compound	symmetry	system	theory	lowest Γ-point phonon frequency excluding acoustic modes (imaginary reported as negative) [cm^-1]
MgPb3SnS5	R3m	-3.6% uniaxial strain along [0001]	r²SCAN	31.01
Cd3Mg2S3Te2	R3m	-	GGA-PBEsol	23.60
IrNbNiPt	Pmmm	-	PET-OMat-S (machine-learned potential)	84.20
BPSi2	I-42d	-	GGA-PBEsol	195.7
Hg2Mg3Se5	R3m	-	GGA-PBEsol	17.46
Ti3MoAl2	P-3m1	-	GGA-PBEsol	141.1
RhPt	I41/amd	-	HISS	-138.5
Au2CrO2	P-3m1	-	r²SCAN	15.83